Q: What does GFN1-xTB (tight binding) give for HfSi₃C₄ in R3m?
A: The unit-cell volume (hexagonal axes, 24 atoms) is 300.2 Å³.

Q: What does PBEsol give for SnSi₅C₄Ge₂ in P3m1?
A: The conventional cell volume is 170.8 Å³ and the number of formula units Z is 1.

Q: What does r²SCAN give for Ag₂MnTe₂ in Cc?
A: The unit cell volume (20 atoms) is 539.4 Å³.

Q: What does r2SCAN+D3(BJ) give for V2O5 in C2/m?
A: The volume of the conventional unit cell (14 atoms) is 174.3 Å³.